DFT results

Q: What does HSE06 + SOC give for silver diphosphide (AgP2) (P21/c, monoclinic)?
A: The ratio of electrical conductivity to relaxation time at 600 K without doping is 3e-05 ×10¹⁸ per Ω m s and the ratio of electrical conductivity to relaxation time at 900 K without doping is 0.0033 ×10¹⁸ per Ω m s.

Task: estimate the r2SCAN + SOC result for kesterite Ag2ZnGeS4 (I-4).
Answer: ratio of electrical conductivity to relaxation time at 900 K without doping 0.0012 ×10¹⁸ per Ω m s

Task: estimate the r2SCAN + SOC result for tantalum diarsenide (TaAs2) (C2/m, monoclinic) (remark: The undoped crystal's own electrons and holes change the coefficient by 10 μV/K or more up to 10²⁰ per cm³ at 300 K, up to 10²⁰ at 600 K and up to 10²¹ at 900 K, and the second set's often at heavier doping and lower temperature too. Those values, of which some even have their sign reversed, hang on the overlap, and on giving electrons and holes the same relaxation time. r2SCAN can close a real gap. HSE06 gives these bands no gap).
Answer: relaxation-time-normalized conductivity at 300 K (undoped, third-highest principal value) 16 ×10¹⁸ per Ω m s, relaxation-time-normalized conductivity at 600 K (undoped, third-highest principal value) 22 ×10¹⁸ per Ω m s and relaxation-time-normalized conductivity at 900 K (undoped, third-highest principal value) 28 ×10¹⁸ per Ω m s

Q: What does HSE06 give for Sb8Se3S9 (P-1)?
A: The largest principal value of the undoped σ/τ tensor at 900 K is 0.00091 ×10¹⁸ per Ω m s, the undoped electrical conductivity normalised by relaxation time τ (second principal axis, 900 K) is 0.00024 ×10¹⁸ per Ω m s and the relaxation-time-normalized conductivity at 900 K (undoped, third-highest principal value) is 5e-05 ×10¹⁸ per Ω m s.

Task: estimate the r2SCAN + SOC result for hexaindium heptasulfide (In6S7) (P21/m, monoclinic) (remark: The undoped crystal's own electrons and holes change the coefficient by 10 μV/K or more up to 10¹⁸ per cm³ at 600 K and up to 10¹⁹ at 900 K, and the second set's often at heavier doping and lower temperature too. Those values, of which some even have their sign reversed, hang on the gap, and on giving electrons and holes the same relaxation time. r2SCAN usually makes a gap too narrow. HSE06 gives these bands a gap of 0.81 eV).
Answer: relaxation-time-normalized conductivity at 300 K (undoped, third-highest principal value) 0.00010 ×10¹⁸ per Ω m s, relaxation-time-normalized conductivity at 600 K (undoped, third-highest principal value) 0.027 ×10¹⁸ per Ω m s and relaxation-time-normalized conductivity at 900 K (undoped, third-highest principal value) 0.22 ×10¹⁸ per Ω m s

Task: estimate the HSE06 + SOC result for MgHg2Te3 (Cc).
Answer: largest principal value of the undoped σ/τ tensor at 600 K 0.0019 ×10¹⁸ per Ω m s, largest principal value of the undoped σ/τ tensor at 900 K 0.040 ×10¹⁸ per Ω m s, undoped electrical conductivity normalised by relaxation time τ (second principal axis, 600 K) 0.0018 ×10¹⁸ per Ω m s, undoped electrical conductivity normalised by relaxation time τ (second principal axis, 900 K) 0.039 ×10¹⁸ per Ω m s, relaxation-time-normalized conductivity at 600 K (undoped, third-highest principal value) 0.0018 ×10¹⁸ per Ω m s and relaxation-time-normalized conductivity at 900 K (undoped, third-highest principal value) 0.039 ×10¹⁸ per Ω m s

Task: estimate the r2SCAN + SOC result for CaCu4P2 (P42/mnm) (remark: The undoped crystal's own electrons and holes change the coefficient by 10 μV/K or more up to 10²¹ per cm³ at 300 K, up to 10²¹ at 600 K and up to 10²¹ at 900 K, and the second set's often at heavier doping and lower temperature too. Those values, of which some even have their sign reversed, hang on the overlap, and on giving electrons and holes the same relaxation time. r2SCAN can close a real gap).
Answer: conductivity-to-relaxation-time ratio (undoped, a direction, 300 K) 130 ×10¹⁸ per Ω m s, conductivity-to-relaxation-time ratio (undoped, a direction, 600 K) 130 ×10¹⁸ per Ω m s, conductivity-to-relaxation-time ratio (undoped, a direction, 900 K) 140 ×10¹⁸ per Ω m s, conductivity-to-relaxation-time ratio (undoped, c direction, 300 K) 320 ×10¹⁸ per Ω m s, conductivity-to-relaxation-time ratio (undoped, c direction, 600 K) 320 ×10¹⁸ per Ω m s and conductivity-to-relaxation-time ratio (undoped, c direction, 900 K) 320 ×10¹⁸ per Ω m s

Q: What does HSE06 + SOC give for Mg6Bi2AsN (Fm-3m)?
A: The ratio of electrical conductivity to relaxation time at 300 K without doping is 0.00050 ×10¹⁸ per Ω m s, the ratio of electrical conductivity to relaxation time at 600 K without doping is 0.052 ×10¹⁸ per Ω m s and the ratio of electrical conductivity to relaxation time at 900 K without doping is 0.33 ×10¹⁸ per Ω m s.

Q: What does r2SCAN + SOC give for BaLaAgTeS2 (Cmcm, orthorhombic)?
A: The ratio of electrical conductivity to relaxation time at 900 K without doping is 0.00089 ×10¹⁸ per Ω m s.

Task: estimate the HSE06 + SOC result for Ag2BiScSe4 (P2/m).
Answer: largest principal value of the undoped σ/τ tensor at 600 K 0.0060 ×10¹⁸ per Ω m s, largest principal value of the undoped σ/τ tensor at 900 K 0.14 ×10¹⁸ per Ω m s, undoped electrical conductivity normalised by relaxation time τ (second principal axis, 600 K) 0.0029 ×10¹⁸ per Ω m s, undoped electrical conductivity normalised by relaxation time τ (second principal axis, 900 K) 0.070 ×10¹⁸ per Ω m s, relaxation-time-normalized conductivity at 600 K (undoped, third-highest principal value) 0.0022 ×10¹⁸ per Ω m s and relaxation-time-normalized conductivity at 900 K (undoped, third-highest principal value) 0.055 ×10¹⁸ per Ω m s

Task: estimate the HSE06 + SOC result for BaAgAuGeSe4 (C2, monoclinic).
Answer: largest principal value of the undoped σ/τ tensor at 600 K 0.0012 ×10¹⁸ per Ω m s, largest principal value of the undoped σ/τ tensor at 900 K 0.032 ×10¹⁸ per Ω m s, undoped electrical conductivity normalised by relaxation time τ (second principal axis, 600 K) 0.0010 ×10¹⁸ per Ω m s, undoped electrical conductivity normalised by relaxation time τ (second principal axis, 900 K) 0.025 ×10¹⁸ per Ω m s, relaxation-time-normalized conductivity at 600 K (undoped, third-highest principal value) 0.00086 ×10¹⁸ per Ω m s and relaxation-time-normalized conductivity at 900 K (undoped, third-highest principal value) 0.022 ×10¹⁸ per Ω m s

Task: estimate the r2SCAN + SOC result for ScRhSi2 (Pnma) (remark: The undoped crystal's own electrons and holes change the coefficient by 10 μV/K or more up to 10²¹ per cm³ at 300 K, up to 10²¹ at 600 K and up to 10²¹ at 900 K, and the second set's often at heavier doping and lower temperature too. Those values hang on the overlap, and on giving electrons and holes the same relaxation time. HSE06 gives these bands no gap).
Answer: ratio of electrical conductivity to relaxation time at 300 K without doping 120 ×10¹⁸ per Ω m s, ratio of electrical conductivity to relaxation time at 600 K without doping 120 ×10¹⁸ per Ω m s and ratio of electrical conductivity to relaxation time at 900 K without doping 120 ×10¹⁸ per Ω m s